First-principles data

Calculations on Fe2NaF6 (space group P42nm, No. 102) with r2SCAN+U yield a magnetic moment of 1.00 μB per formula unit.